First-principles data

crystal & symmetry & theory & EC − EF at the n-type doping limit [eV] & p-type doping limit above the VBM [eV] \\
\hline
Cu2S4SiZn & Pmn2_1, no. 31 & the study of doping limits (r2SCAN, against HSE06's band edges) & 1.502 & 0.14 \\
BaIn2O4 & Pnma & the study of doping limits (r2SCAN, against HSE06's band edges) & -0.26 & 1.03 \\